Computed values

AgAlTe2(103) (I-42d) on top of AgGaTe2(103) (I-42d), lattice match 3 was studied in r2SCAN+rVV10, where its work of separation equals 1.13 J/m², its shortest distance across equals 2.61 Å and its interface dipole equals 0.40 eV.

Within r2SCAN+rVV10, Hf(10-10) (P63/mmc) on top of Bi2MgO6(100) (P42/mnm) (remark: this method failed a lab check: work of separation) is found to have a work of separation of 10.6 J/m².

a film of Pb(001) on SrO-terminated SrTiO3(001) (cubic perovskite type) was studied in r2SCAN+rVV10 (remark: this method failed a lab check: a work of adhesion's change between two substrates), where its work of separation equals 0.44 J/m², its work of adhesion (at most twice the metal's surface energy) equals 0.44 J/m² and its contact angle equals 94 degrees.

P213 CoSi(100) on Fm-3m LiBr(100) was studied in r2SCAN+rVV10 (remark: this method failed a lab check: work of separation), where its work of separation equals 0.439 J/m².

TaN(10-10) (P-62m) on top of CuGaTe2(103) (I-42d) was studied in r2SCAN+rVV10 (remark: this method failed a lab check: work of separation), where its work of separation equals 2.24 J/m².

P-3m1 ZrS2(0001) on Pnma GeSe(100) was studied in r2SCAN+rVV10, where its work of separation equals 0.33 J/m², its shortest distance across equals 3.23 Å and its interface dipole equals 0.73 eV.

MoB2(10-14) (R-3m) on top of TaC(100) (Fm-3m) was studied in r2SCAN+rVV10, where its work of separation equals 2.64 J/m², its shortest distance across equals 2.22 Å and its contact potential equals 1.08 eV.

Within r2SCAN+rVV10, Mg(0001) (P63/mmc) on top of La2O2Te(103) (I4/mmm) (remark: this method failed a lab check: work of separation) is found to have a work of separation of 0.780 J/m².